Calculated properties

Calculations on PaLuO4 (P4/mmm) with DFT (r2SCAN) yield a total spin moment per formula unit of 0.00 μB.
Calculations on TiBe2O4 (R-3) with DFT (r2SCAN) yield a total spin moment per formula unit of 0.00 μB.
With r2SCAN+rVV10, we obtain for Cd7P10 (Fdd2) a total spin moment per formula unit of 0.00 μB.
With DFT (r2SCAN), we obtain for ZnIrZrLu (P4/nmm) a total spin moment per formula unit of 0.00 μB.
With DFT (PBEsol), we obtain for Mg2PdAl (P63/mmc) a total spin moment per formula unit of 0.00 μB.
With DFT (r2SCAN), we obtain for CuRbCsF4 (Cmcm) a total spin moment per formula unit of 0.00 μB.
Calculations on KRbO2 (P-62m) with hybrid DFT (HSE06) yield a total spin moment per formula unit of 0.00 μB.
With DFT (r2SCAN), we obtain for WVC (P3m1) a total spin moment per formula unit of 0.00 μB.
With DFT (r2SCAN), we obtain for Co3Rb8O8 (I-4) (remark: the magnetic order is undecided) a total spin moment per formula unit of 11.00 μB.
Calculations on AlCo (R-3m) with DFT (PBEsol) (remark: another spin order may be lower) yield a total spin moment per formula unit of 0.61 μB.
Calculations on MgRb2Br4 (I4/mmm) with r2SCAN+rVV10 yield a total spin moment per formula unit of 0.00 μB.
Calculations on PbAl2Fe3 (P-6m2) with r2SCAN+rVV10 (remark: another spin order may be lower) yield a total spin moment per formula unit of 5.98 μB.